{"compound": "HfZrMn4", "space_group": "F-43m", "method": "DFT (r2SCAN)", "remark": "another spin order may be lower", "magnetic moment [μB per formula unit]": 4.55}
{"compound": "MnRh₂Ti", "space_group": "P4/mmm", "method": "MVS", "remark": "not the ground state", "magnetic moment [μB per formula unit]": 4.66}
{"compound": "Cr₂Fe", "space_group": "P-3m1", "method": "DFT-PBEsol", "remark": "another spin order may be lower", "magnetic moment [μB per formula unit]": 2.16}
{"compound": "CsCl-type YZn", "method": "DFT (r2SCAN)", "magnetic moment [μB per formula unit]": 0.00}
{"compound": "Cu₂O₁₁V₄", "space_group": "C2/m", "method": "hybrid DFT (HSE06)", "magnetic moment [μB per formula unit]": 0.00}
{"compound": "Ni₇Pd₂Pt₂", "space_group": "C2/m", "method": "v2-sregTM", "remark": "another spin order may be lower", "magnetic moment [μB per formula unit]": 6.55}
{"compound": "EuNi₄Sb₂", "space_group": "R-3m", "method": "DFT (r2SCAN)", "remark": "another spin order may be lower", "magnetic moment [μB per formula unit]": 7.05}
{"compound": "AlLa₃O", "space_group": "Pm-3m", "method": "DFT (r2SCAN)", "magnetic moment [μB per formula unit]": 0.00}
{"compound": "STeU", "space_group": "Pnma", "method": "DFT (r2SCAN)", "magnetic moment [μB per formula unit]": 0.00}
{"compound": "Ag2ZrSiO5", "space_group": "Pnna", "method": "DFT (r2SCAN)", "magnetic moment [μB per formula unit]": 0.00}
{"compound": "AgSb15Si16Te48", "space_group": "R3", "method": "r²SCAN+rVV10", "magnetic moment [μB per formula unit]": 0.00}
{"compound": "CrCu₂In", "space_group": "Fm-3m", "method": "WC", "remark": "another spin order may be lower", "magnetic moment [μB per formula unit]": 3.33}
{"compound": "Li₂N₂OU", "space_group": "P4/mmm", "method": "DFT (r2SCAN)", "magnetic moment [μB per formula unit]": 0.00}
{"compound": "Hf2MoTi2S5Se5", "space_group": "Cm", "method": "hybrid DFT (HSE06)", "remark": "another spin order may be lower", "magnetic moment [μB per formula unit]": 1.92}
{"compound": "AlCu₃O₆", "space_group": "C2/m", "method": "r²SCAN+U", "magnetic moment [μB per formula unit]": 0.00}
{"compound": "CoMnPt", "space_group": "P3m1", "method": "DFT (r2SCAN)", "remark": "another spin order may be lower", "magnetic moment [μB per formula unit]": 6.23}
{"compound": "CoAlRuCu", "space_group": "I4/mmm", "method": "PBEsol+SOC", "remark": "another spin order may be lower", "magnetic moment [μB per formula unit]": 1.70}
{"compound": "LaN₂O₄ScSi₂", "space_group": "C2/c", "method": "hybrid DFT (HSE06)", "magnetic moment [μB per formula unit]": 0.00}
{"compound": "BeLu₂O₄", "space_group": "I-42d", "method": "DFT (r2SCAN)", "magnetic moment [μB per formula unit]": 0.00}
{"compound": "H₄MgSr", "space_group": "Cmc2₁", "method": "r²SCAN+rVV10", "magnetic moment [μB per formula unit]": 0.00}
{"compound": "FeMn₂O₃", "space_group": "P-3m1", "method": "revPBE", "magnetic moment [μB per formula unit]": 0.00}
{"compound": "C₂CdN₂S₂", "space_group": "Pnnm", "method": "DFT (r2SCAN)", "magnetic moment [μB per formula unit]": 0.00}
{"compound": "Au₃Bi₄Cs₂", "space_group": "Fmmm", "method": "DFT (r2SCAN)", "magnetic moment [μB per formula unit]": 0.00}
{"compound": "B₂MnO₄", "space_group": "Pbcn", "method": "r²SCAN+U", "magnetic moment [μB per formula unit]": 0.00}
{"compound": "Cu2CoSiO5", "space_group": "C2/m", "method": "hybrid DFT (HSE06)", "remark": "doubtful; other calculations of this phase find no net moment", "magnetic moment [μB per formula unit]": 3.00}
{"compound": "LaAu2InO4", "space_group": "P-3", "method": "DFT (r2SCAN)", "magnetic moment [μB per formula unit]": 0.00}
{"compound": "BaGaTl", "space_group": "P6₃mc", "method": "DFT (r2SCAN)", "magnetic moment [μB per formula unit]": 0.00}
{"compound": "Tb2FeSi2", "space_group": "C2/m", "method": "DFT (r2SCAN)", "remark": "4f moments left out", "magnetic moment [μB per formula unit]": 0.00}
{"compound": "CoFeIn", "space_group": "P6₃/mmc", "method": "EV93", "remark": "another spin order may be lower", "magnetic moment [μB per formula unit]": 3.74}
{"compound": "Ba3HgSn2", "space_group": "Pmn21", "method": "r²SCAN+rVV10", "magnetic moment [μB per formula unit]": 0.00}
{"compound": "D022 VPt3", "space_group": "I4/mmm", "method": "optB88-vdW", "remark": "other calculations of this phase find no net moment", "magnetic moment [μB per formula unit]": 0.62}
{"compound": "Al₂SeSi", "space_group": "I-42d", "method": "hybrid DFT (HSE06)", "magnetic moment [μB per formula unit]": 0.00}